{"formula": "FeHfScMg(110)", "sg": "P4mm", "case": "10.8 Å film", "xc": "hybrid DFT (HSE06)", "density of states within about 0.2 eV of the Fermi energy [states/eV per atom]": 0.387}
{"formula": "CuTiMg₂", "sg": "I4/mmm", "xc": "DFT (PBEsol)", "density of states within about 0.2 eV of the Fermi energy [states/eV per atom]": 0.598, "G_VRH [GPa]": 43.31, "Young's modulus E in the Hill approximation [GPa]": 108.0, "stiffness matrix element C11 [GPa]": 115.9, "stiffness matrix element C12 [GPa]": 48.71, "stiffness matrix element C13 [GPa]": 54.45}
{"formula": "Ag4Zn5", "sg": "I4/mmm", "case": "(100) surface, 12.4 Å film", "xc": "hybrid DFT (HSE06)", "density of states within about 0.2 eV of the Fermi energy [states/eV per atom]": 0.244}
{"formula": "rocksalt gallium(II) telluride(110)", "sg": "Fm3̄m", "case": "8.2 Å film", "xc": "hybrid DFT (HSE06)", "density of states within about 0.2 eV of the Fermi energy [states/eV per atom]": 0.301}
{"formula": "Ru3RhAl4", "sg": "I4/mmm", "xc": "DFT-LDA", "density of states within about 0.2 eV of the Fermi energy [states/eV per atom]": 0.577}
{"formula": "GaZn₂Ag(112̄0)", "sg": "R3m", "case": "7.3 Å film", "xc": "DFT (PBEsol)", "density of states within about 0.2 eV of the Fermi energy [states/eV per atom]": 0.321}
{"formula": "Ge2C", "sg": "I41/amd", "case": "(110) surface, 3.7 Å film", "xc": "hybrid DFT (HSE06)", "density of states within about 0.2 eV of the Fermi energy [states/eV per atom]": 0.359}
{"formula": "Al₃Cu₂PtZr₃(101̄0)", "sg": "P6̄2m", "case": "11.4 Å film", "xc": "r2SCAN+SOC", "density of states within about 0.2 eV of the Fermi energy [states/eV per atom]": 0.597}
{"formula": "ThFe2Si2", "sg": "I4/mmm", "case": "-2.4% uniaxial strain along [100]", "xc": "optB86b-vdW", "density of states within about 0.2 eV of the Fermi energy [states/eV per atom]": 0.635}
{"formula": "ScTiN", "sg": "Pnma", "case": "(100) surface, 5.3 Å film", "xc": "MS-PBEl", "remark": "doubtful: the cells may differ in a second way, such as a distortion that only some of them made, so their differences needn't come from the stated change", "density of states within about 0.2 eV of the Fermi energy [states/eV per atom]": 0.841}
{"formula": "tetragonal triuranium silicide", "xc": "r2SCAN-L", "density of states within about 0.2 eV of the Fermi energy [states/eV per atom]": 2.127, "structural energy difference relative to the Pm3̄m form [meV/atom]": -24.49}
{"formula": "MoCaF₆", "sg": "Fm3̄m", "xc": "WC", "density of states within about 0.2 eV of the Fermi energy [states/eV per atom]": 0.932, "spin polarization P close to the Fermi level [%]": 100, "highest spin magnetic moment among all atomic sites [Bohr magnetons]": 1.321}
{"formula": "SnCdSe₂", "sg": "P4/mmm", "xc": "hybrid DFT (HSE06)", "density of states within about 0.2 eV of the Fermi energy [states/eV per atom]": 0.140}
{"formula": "ZrS", "sg": "P4/nmm", "xc": "DFT-LDA", "density of states within about 0.2 eV of the Fermi energy [states/eV per atom]": 0.650}
{"formula": "AgFe₈", "sg": "I4/mmm", "xc": "DFT (r2SCAN)", "density of states within about 0.2 eV of the Fermi energy [states/eV per atom]": 0.654, "spin polarization P close to the Fermi level [%]": -61.26, "highest spin magnetic moment among all atomic sites [Bohr magnetons]": 2.840}
{"formula": "tantalum diselenide", "sg": "R3̄m", "case": "-1.5% uniaxial strain along [11-20]", "xc": "r2SCAN+D3(BJ)", "density of states within about 0.2 eV of the Fermi energy [states/eV per atom]": 0.516, "average electron speed at the Fermi level [10⁵ m/s]": 5.184, "energy difference ΔE with respect to the unstrained lattice [meV/atom]": 2.138, "uniaxial normal stress (compression negative) [GPa]": -2.101}
{"formula": "Al2TaC3", "sg": "P-3m1", "case": "on the lattice of Zr2TaC3", "xc": "WC", "density of states within about 0.2 eV of the Fermi energy [states/eV per atom]": 0.307}
{"formula": "CuFe₃N", "sg": "Pm3̄m", "xc": "TASK", "density of states within about 0.2 eV of the Fermi energy [states/eV per atom]": 0.624, "spin polarization P close to the Fermi level [%]": -87.48, "highest spin magnetic moment among all atomic sites [Bohr magnetons]": 2.814}
{"formula": "TiW", "sg": "Amm2", "xc": "hybrid DFT (HSE06)", "density of states within about 0.2 eV of the Fermi energy [states/eV per atom]": 0.695}
{"formula": "zirconium monoarsenide", "sg": "R3m", "xc": "DFT-LDA", "density of states within about 0.2 eV of the Fermi energy [states/eV per atom]": 0.261, "average electron speed at the Fermi level [10⁵ m/s]": 3.410}
{"formula": "Co2NiAl3", "sg": "P3m1", "xc": "HISS", "density of states within about 0.2 eV of the Fermi energy [states/eV per atom]": 0.244, "spin polarization P close to the Fermi level [%]": 29.10, "highest spin magnetic moment among all atomic sites [Bohr magnetons]": 1.996}
{"formula": "VWS₄", "sg": "Cm", "case": "sheet, 2 layers", "xc": "r2SCAN+rVV10", "density of states within about 0.2 eV of the Fermi energy [states/eV per atom]": 0.440}
{"formula": "ZnZrSc₄(110)", "sg": "P4/mmm", "case": "6.8 Å film", "xc": "hybrid DFT (HSE06)", "density of states within about 0.2 eV of the Fermi energy [states/eV per atom]": 1.346}
{"formula": "Ni₂Ru₂GeSi", "sg": "P4mm", "xc": "optB88-vdW", "density of states within about 0.2 eV of the Fermi energy [states/eV per atom]": 1.143, "spin polarization P close to the Fermi level [%]": -23.02, "highest spin magnetic moment among all atomic sites [Bohr magnetons]": 0.623}